First-principles data

Calculations on ZnSbAs (P3m1) with PET-OMAD-S (machine-learned potential) yield a volume per atom of 21.1 Å³/atom.
With DFT-r2SCAN, we obtain for MnPd5Al (P4/mmm) a volume per atom of 15.4 Å³/atom.
With DFT-HSE06, we obtain for Sc6ZnHg2Al3 (Cmmm) a volume per atom of 20.0 Å³/atom.
Calculations on a substitutionally disordered alloy of CdSn0.9Si0.1P2 (I-42d) with r2SCAN+rVV10 yield a volume per atom of 24.8 Å³/atom.